Hf2O(PO4)2 (space group No. 64) by r²SCAN -> SOC-corrected cohesive energy 6.53 eV atom⁻¹
La2WO6 (space group P212121) by r²SCAN -> SOC-corrected cohesive energy 6.86 eV atom⁻¹
Rb3LiOsO4 (space group C2/c) by r²SCAN -> SOC-corrected cohesive energy 4.10 eV atom⁻¹
C8H8Cl2Pt (space group No. 14) by r2SCAN+rVV10 -> SOC-corrected cohesive energy 4.71 eV atom⁻¹
Hf2(CN2)N2 (space group No. 164) by r²SCAN -> SOC-corrected cohesive energy 6.83 eV atom⁻¹
LiIrCl6 (space group C2) by r2SCAN+rVV10 -> SOC-corrected cohesive energy 3.00 eV atom⁻¹
K3IrO5 (space group No. 152) by r²SCAN -> SOC-corrected cohesive energy 3.90 eV atom⁻¹
KPt(PO4)2 (space group No. 147) by r²SCAN -> SOC-corrected cohesive energy 4.76 eV atom⁻¹